Simulation summary

| Crystal | Symmetry | Functional | Result |
|---|---|---|---|
| ScZr3C2Te2 | No. 156 | DFT (r2SCAN) | mean Bader charge (Sc) 1.63 e; mean Bader charge (Zr) 1.71 e; mean Bader charge (C) -2.22 e; mean Bader charge (Te) -1.16 e |
| LaSb3O9 | Cmcm | DFT (r2SCAN) | mean Bader charge (La) 2.32 e; mean Bader charge (Sb) 3.11 e; mean Bader charge (O) -1.30 e |
| TlBaMnCl5 | C2/c | r²SCAN+U+rVV10 | mean Bader charge (Tl) 0.78 e; mean Bader charge (Ba) 1.62 e; mean Bader charge (Mn) 1.42 e; mean Bader charge (Cl) -0.76 e |
| Fe2PaF11 | Ibam | r²SCAN+U | mean Bader charge (Fe) 2.19 e; mean Bader charge (Pa) 3.36 e; mean Bader charge (F) -0.70 e |
| CsNaZnBr4 | P21/m | r²SCAN+rVV10 | mean Bader charge (Cs) 0.86 e; mean Bader charge (Na) 0.89 e; mean Bader charge (Zn) 1.00 e; mean Bader charge (Br) -0.69 e |
| ordered Hf1.5Ti1.5In | No. 47 | DFT (r2SCAN) | mean Bader charge (Hf) 0.35 e; mean Bader charge (Ti) 0.60 e; mean Bader charge (In) -1.43 e |
| Mg2(SO3)(SO4) | No. 2 | DFT (r2SCAN) | mean Bader charge (Mg) 1.79 e; mean Bader charge (S) 3.38 e; mean Bader charge (O) -1.47 e |
| RaBe3O4 (radium beryllium oxide) | No. 190 | DFT (r2SCAN) | mean Bader charge (Ra) 1.60 e; mean Bader charge (Be) 1.75 e; mean Bader charge (O) -1.71 e |
| Sc-Mn-Ga compound ScMn5Ga7 | No. 44 | DFT (r2SCAN) | mean Bader charge (Sc) 1.54 e; mean Bader charge (Mn) 0.15 e; mean Bader charge (Ga) -0.33 e |
| Sc2MoC2 (scandium molybdenum carbide) | No. 15 | DFT (r2SCAN) | mean Bader charge (Sc) 1.57 e; mean Bader charge (Mo) 0.60 e; mean Bader charge (C) -1.87 e |
| Cr2VTe6 (chromium vanadium telluride) | No. 12 | r²SCAN+rVV10 | mean Bader charge (Cr) 0.93 e; mean Bader charge (V) 1.16 e; mean Bader charge (Te) -0.50 e |
| Cs2RbSb2Cl9 | No. 164 | r²SCAN+rVV10 | mean Bader charge (Cs) 0.88 e; mean Bader charge (Rb) 0.90 e; mean Bader charge (Sb) 1.67 e; mean Bader charge (Cl) -0.67 e |
| Na3Np2VN6 | C2/m | DFT (r2SCAN) | mean Bader charge (Na) 0.84 e; mean Bader charge (Np) 2.28 e; mean Bader charge (V) 1.80 e; mean Bader charge (N) -1.48 e |
| Sr3CaPa2P6 | C2/m | r²SCAN+rVV10 | mean Bader charge (Sr) 1.43 e; mean Bader charge (Ca) 1.45 e; mean Bader charge (Pa) 2.02 e; mean Bader charge (P) -1.63 e |
| Mn(N2H5)Cl3·2H2O | No. 14 | r²SCAN+U+rVV10 | mean Bader charge (N) -0.79 e; mean Bader charge (H) 0.54 e; mean Bader charge (Mn) 1.51 e; mean Bader charge (O) -1.26 e; mean Bader charge (Cl) -0.75 e |
| Sr-Ir-Pt-Al compound SrIrPtAl5 | No. 44 | DFT (r2SCAN) | mean Bader charge (Sr) 1.38 e; mean Bader charge (Ir) -4.62 e; mean Bader charge (Pt) -4.18 e; mean Bader charge (Al) 1.48 e |
| Pd4In3Ga | P4/mmm | DFT (r2SCAN) | mean Bader charge (Pd) -0.60 e; mean Bader charge (In) 0.61 e; mean Bader charge (Ga) 0.57 e |
| S4I2O15 | No. 1 | r²SCAN+rVV10 | mean Bader charge (S) 3.95 e; mean Bader charge (I) 1.78 e; mean Bader charge (O) -1.29 e |
| Ca2Au2Sn | C2/c | DFT (r2SCAN) | mean Bader charge (Ca) 1.41 e; mean Bader charge (Au) -1.14 e; mean Bader charge (Sn) -0.53 e |
| LaRh3C (lanthanum rhodium carbide) | No. 221 | DFT (r2SCAN) | mean Bader charge (La) 1.47 e; mean Bader charge (Rh) -0.22 e; mean Bader charge (C) -0.82 e |
| WMoSe4 | Cmm2 | r²SCAN+rVV10 | mean Bader charge (W) 1.18 e; mean Bader charge (Mo) 1.05 e; mean Bader charge (Se) -0.56 e |
| Na3Ca2NbSe6 (sodium calcium niobium selenide) | No. 12 | r²SCAN+rVV10 | mean Bader charge (Na) 0.86 e; mean Bader charge (Ca) 1.47 e; mean Bader charge (Nb) 1.94 e; mean Bader charge (Se) -1.24 e |
| Cu2MgSiSe4 | Pmn21 | DFT (r2SCAN) | mean Bader charge (Cu) 0.42 e; mean Bader charge (Mg) 1.65 e; mean Bader charge (Si) 2.13 e; mean Bader charge (Se) -1.15 e |
| Rh-Pt-Cu compound Rh3Pt2Cu | No. 12 | DFT (r2SCAN) | mean Bader charge (Rh) 0.06 e; mean Bader charge (Pt) -0.28 e; mean Bader charge (Cu) 0.37 e |
| GdTaO4 | P2/c | DFT (r2SCAN) | mean Bader charge (Gd) 2.23 e; mean Bader charge (Ta) 2.97 e; mean Bader charge (O) -1.30 e |
| Sc2Se3 | Immm | DFT (r2SCAN) | mean Bader charge (Sc) 1.81 e; mean Bader charge (Se) -1.20 e |
| W3Te4 (tungsten telluride) | No. 148 | r²SCAN+rVV10 | mean Bader charge (W) 0.59 e; mean Bader charge (Te) -0.44 e |
| Zn-Al compound Zn5Al | No. 65 | DFT (r2SCAN) | mean Bader charge (Zn) -0.15 e; mean Bader charge (Al) 0.74 e |
| La-Ag-In compound LaAg2In3 | No. 12 | DFT (r2SCAN) | mean Bader charge (La) 1.46 e; mean Bader charge (Ag) -0.63 e; mean Bader charge (In) -0.06 e |
| CuCoSe4 (copper cobalt selenide) | No. 14 | DFT (r2SCAN) | mean Bader charge (Cu) 0.52 e; mean Bader charge (Co) 0.57 e; mean Bader charge (Se) -0.27 e |
| Tl2Pb2Ge2O7 | P-3m1 | DFT (r2SCAN) | mean Bader charge (Tl) 0.79 e; mean Bader charge (Pb) 1.27 e; mean Bader charge (Ge) 2.46 e; mean Bader charge (O) -1.29 e |
| MoPd12Zn3 | P4/mmm | DFT (r2SCAN) | mean Bader charge (Mo) 1.10 e; mean Bader charge (Pd) -0.23 e; mean Bader charge (Zn) 0.56 e |